Cl12 Ni1 Sc7 [#148] was studied in r²SCAN shifted to the HSE06 gap, where its calculated absorption onset energy minus bandgap equals 0.13 eV, its photon energy at which the direct absorption coefficient reaches 10 μm⁻¹ equals 1.10 eV, its direct absorption coefficient at 589 nm equals 24 per μm and its maximum theoretical PV efficiency for a 0.5-micrometer-thick absorber (direct absorption only) equals 27.0 %.

Within r²SCAN+rVV10 shifted to the HSE06 gap, Mg1 Te5 Zn4 [#156] is found to have a calculated absorption onset energy minus bandgap of 0.14 eV, a photon energy at which the direct absorption coefficient reaches 10 μm⁻¹ of 3.37 eV, a direct absorption coefficient at 589 nm of 0.00 per μm and a maximum theoretical PV efficiency for a 0.5-micrometer-thick absorber (direct absorption only) of 13.7 %.

Within r²SCAN shifted to the HSE06 gap, Hg1 O5 Tl1 V1 [#15] is found to have a calculated absorption onset energy minus bandgap of 0.50 eV, a photon energy at which the direct absorption coefficient reaches 10 μm⁻¹ of 4.10 eV, a direct absorption coefficient at 589 nm of 0.00 per μm and a maximum theoretical PV efficiency for a 0.5-micrometer-thick absorber (direct absorption only) of 4.6 %.

Within r²SCAN shifted to the HSE06 gap, Ag1 S2 Sc1 [#164] is found to have a calculated absorption onset energy minus bandgap of 0.41 eV, a photon energy at which the direct absorption coefficient reaches 10 μm⁻¹ of 2.50 eV, a direct absorption coefficient at 589 nm of 0.00 per μm and a maximum theoretical PV efficiency for a 0.5-micrometer-thick absorber (direct absorption only) of 12.2 %.

Gd1 Li3 P2 [#164] was studied in r²SCAN shifted to the HSE06 gap, where its calculated absorption onset energy minus bandgap equals 0.87 eV, its photon energy at which the direct absorption coefficient reaches 10 μm⁻¹ equals 1.86 eV, its direct absorption coefficient at 589 nm equals 19 per μm and its maximum theoretical PV efficiency for a 0.5-micrometer-thick absorber (direct absorption only) equals 10.1 %.

Cd1 I8 Mn3 [#166] was studied in r²SCAN+U+rVV10 shifted to the HSE06 gap, where its calculated absorption onset energy minus bandgap equals 0.59 eV, its photon energy at which the direct absorption coefficient reaches 10 μm⁻¹ equals 4.39 eV, its direct absorption coefficient at 589 nm equals 0.00 per μm and its maximum theoretical PV efficiency for a 0.5-micrometer-thick absorber (direct absorption only) equals 2.0 %.

Within r²SCAN+U+rVV10 shifted to the HSE06 gap, F6 Mn1 [#2] is found to have a calculated absorption onset energy minus bandgap of 0.25 eV, a photon energy at which the direct absorption coefficient reaches 10 μm⁻¹ of 2.33 eV, a direct absorption coefficient at 589 nm of 0.00 per μm and a maximum theoretical PV efficiency for a 0.5-micrometer-thick absorber (direct absorption only) of 16.1 %.

S2 Te1 Zr1 [#11] was studied in r²SCAN+rVV10 shifted to the HSE06 gap, where its calculated absorption onset energy minus bandgap equals 0.50 eV, its photon energy at which the direct absorption coefficient reaches 10 μm⁻¹ equals 1.59 eV and its maximum theoretical PV efficiency for a 0.5-micrometer-thick absorber (direct absorption only) equals 12.5 %.

Within r²SCAN+rVV10 shifted to the HSE06 gap, Sn1 Sr2 Te4 [#40] is found to have a calculated absorption onset energy minus bandgap of 0.70 eV, a photon energy at which the direct absorption coefficient reaches 10 μm⁻¹ of 2.44 eV, a direct absorption coefficient at 589 nm of 0.45 per μm and a maximum theoretical PV efficiency for a 0.5-micrometer-thick absorber (direct absorption only) of 13.4 %.

Within r²SCAN+rVV10 shifted to the HSE06 gap, β-ZrNI is found to have a calculated absorption onset energy minus bandgap of 1.40 eV, a photon energy at which the direct absorption coefficient reaches 10 μm⁻¹ of 3.12 eV, a direct absorption coefficient at 589 nm of 0.00 per μm and a maximum theoretical PV efficiency for a 0.5-micrometer-thick absorber (direct absorption only) of 2.9 %.

Within r²SCAN+rVV10 shifted to the HSE06 gap, Br2 Cl4 Hf1 Se4 [#2] is found to have a calculated absorption onset energy minus bandgap of 0.06 eV, a photon energy at which the direct absorption coefficient reaches 10 μm⁻¹ of 2.05 eV and a maximum theoretical PV efficiency for a 0.5-micrometer-thick absorber (direct absorption only) of 22.1 %.

Within r²SCAN shifted to the HSE06 gap, Ag1 Cu1 F2 S2 Sr2 [#115] is found to have a calculated absorption onset energy minus bandgap of 0.04 eV, a photon energy at which the direct absorption coefficient reaches 10 μm⁻¹ of 4.09 eV, a direct absorption coefficient at 589 nm of 0.00 per μm and a maximum theoretical PV efficiency for a 0.5-micrometer-thick absorber (direct absorption only) of 11.4 %.